Calculated properties

compound & symmetry & case & functional & remark & result \\
\hline
PdCoO2 (01-12) deposited on CuRhO2 (10-11) & - & - & r2SCAN+rVV10 & this method failed a lab check: work of separation & work of separation W_sep 1.74 J/m^2 \\
AgCuSc2O4 & P-6m2 & - & HSE06 & - & calculated band gap E_g 3.1 eV \\
AgCrS2 & R3m, rhombohedral & - & r2SCAN & without LO-TO splitting & highest optical phonon frequency at Γ 385 cm^-1 \\
Sc2Rh5GeSi2 & P4/mbm & - & r2SCAN & - & real part of the dielectric function at 633 nm 6.3; imaginary permittivity ε″ at 633 nm 16 \\
C18H14CuN8O8S2 & P-1 & - & r2SCAN+rVV10 & - & mean Cu spin magnetic moment including the spin polarization it induces 1 μ_B \\
La2NiGeN & P21/m, monoclinic & - & r2SCAN & - & magnitude of e²qQ/h at the Ge site 29.2 MHz; maximum germanium nuclear quadrupole resonance (NQR) frequency 4.82 MHz; principal EFG component V_zz at the N site -0.54 ×10²¹ V/m²; nitrogen electric field gradient (EFG) asymmetry parameter 0.19; magnitude of e²qQ/h at the N site 0.267 MHz; maximum nitrogen nuclear quadrupole resonance (NQR) frequency 0.213 MHz \\
Mg5Ag2Ga & Pbam, orthorhombic & - & r2SCAN & metallic, and in good metals electrons carry most of the heat & K/G 2.32; longitudinal elastic wave velocity (v_l) 4.45 km/s; sound velocity v_T (shear mode) 2.33 km/s; v_m 2.60 km/s; θ_D 290 K; κ_L,min 0.71 W/(m·K) \\
Cu3TaTe2Se2 & Cmm2, orthorhombic & T/K = 300 & r2SCAN+rVV10 & - & 50% thermal conductivity accumulation frequency 33 cm^-1; 90% thermal conductivity accumulation frequency 58 cm^-1 \\
BaScB12 & Fm-3m, cubic & - & r2SCAN & - & mean imaginary part of the interband dielectric function from 800 to 2500 nm 7.0 \\
wurtzite GaN & P63mc & vacancy of N next to interstitial H & HSE06 & - & net spin moment at charge 0 0 μ_B \\
ScHfNbO6 & P-31c, trigonal & - & SevenNet-0 (machine-learned potential) & - & lowest optical phonon frequency at Γ (imaginary shown as negative) 39.47 cm^-1 \\
Zr6CoGe2 & P-62m, hexagonal & - & r2SCAN & - & Zr 4d partial density of states at the Fermi level per eV per Zr atom 1.22; Co 3d partial density of states at the Fermi level per eV per Co atom 0.99; Ge 4s partial density of states at the Fermi level per eV per Ge atom 0.014; Ge 4p partial density of states at the Fermi level per eV per Ge atom 0.29 \\
Nb2B3 & Imm2, orthorhombic & - & HSE06 & - & E_form -0.6 eV/atom \\
Tl2Cd3Cl8 & C2/m, monoclinic & - & r2SCAN+rVV10 & - & electron band mass 0.55 m₀ \\
TaVWMo & F-43m & - & r2SCAN & - & E_form -0.1 eV/atom \\
K2PuSnTe4 & P2/m, monoclinic & - & r2SCAN+rVV10 & - & potassium 3p occupation number per atom 6.0; occupied K 3p band center relative to the Fermi level -14.21 eV; plutonium 6d occupation number per atom 2.2; plutonium 5f occupation number per atom 5.3; occupied Pu 5f band center relative to the Fermi level -0.92 eV; tin 5s occupation number per atom 1.7 \\